First-principles data

glassy Y₁₀.₂Zr₉.₈Hf₈.₇Al₇.₆O₆₃.₇ | r2SCAN+rVV10 (remark: a learned potential made the glass) | gravimetric density: 6.029 g/cm^3 | E: 129.300 GPa | average coordination number of the cations: 6.077 | average nearest-neighbor bond length: 2.131 Å | energy of formation ΔEf: -3.663 eV/atom
C₃H₁₄FInN₂O₆P₂ in P1̄, no. 2 | r2SCAN+rVV10 | number of electrons in occupied 2p states per N atom: 4.0 | band center ε_2p − E_VBM of occupied N states: -6.56 eV | number of electrons in occupied 1s states per H atom: 0.7 | band center ε_1s − E_VBM of occupied H states: -5.08 eV | number of electrons in occupied 5s states per In atom: 0.5 | band center ε_5s − E_VBM of occupied In states: -6.01 eV
Rb₅InPb₈ in R3̄m, no. 166, (0001) slab, top layer a half layer of Rb, then Pb | DFT-r2SCAN | calculated surface band gap: 0.30 eV
LaNb₈O₁₄ in Pbam, no. 55 | DFT-r2SCAN | ρλ product along the least favorable axis: 189 ×10⁻¹⁶ Ω m²
LiGeBO₄ in I4̄, no. 82, (100) slab | the study of adsorption in HSE06 (starting from r2SCAN's structures) | HSE06 adsorption energy of OH: 1.13 eV
Sr₂AgIn₅ in Cmcm, no. 63 | DFT-r2SCAN | spectral reflectance R(λ) at 450 nm: 62 % | spectral reflectance R(λ) at 550 nm: 60 % | spectral reflectance R(λ) at 633 nm: 62 % | spectral reflectance R(λ) at 650 nm: 62 %
ReB2-type ruthenium diboride in P6₃/mmc, no. 194 | DFT-HSE06 (remark: doubtful: it includes the strain energy of another functional's geometry) | enthalpy of formation: -0.35 eV/atom
film of MnGa (001) (P4/mmm) on KTaO₃ (100) (Pm3̄m) | r2SCAN+rVV10 | minimum interfacial distance: 1.95 Å